DFT results

C16H17BrN2O4 (P-1) by r2SCAN+rVV10 => energy above the convex hull 257 meV per atom, E_coh 4.85 eV atom⁻¹, ρ 1.67 g/cm^3
Rb3Ge2Br7 (P21/c) by r2SCAN+rVV10 => energy above the convex hull 0.0 meV per atom, E_coh 3.08 eV atom⁻¹, ρ 3.95 g/cm^3
C22H34O4 (P-1) by r2SCAN+rVV10 => energy above the convex hull 139 meV per atom, E_coh 4.55 eV atom⁻¹, ρ 1.32 g/cm^3
VTe4I (P-1) by r2SCAN+rVV10 => energy above the convex hull 99 meV per atom, E_coh 2.98 eV atom⁻¹, ρ 6.06 g/cm^3, spin-orbit-corrected formation energy per atom -0.245 eV atom⁻¹